Nd4O4Se3 (Amm2, No. 38)
functional: r2SCAN+SOC
undoped Seebeck coefficient at 900 K in the density-of-states scattering model: -780 μV/K

Ca4RhSn8 (Pmm2)
functional: r²SCAN
Bader partial charge averaged over Ca sites: 1.35 e
Bader partial charge averaged over Rh sites: -1.14 e
Bader partial charge averaged over Sn sites: -0.53 e

Zn2GaAl3 (C2/m, No. 12)
functional: r²SCAN
calculated bandgap: 0.0 eV

BaSiF6(11-20) on top of RuAl2(001)
functional: r2SCAN+rVV10
interfacial work of separation: 0.412 J/m^2
minimum atom–atom distance between film and substrate: 2.43 angstrom
interface dipole: -0.551 eV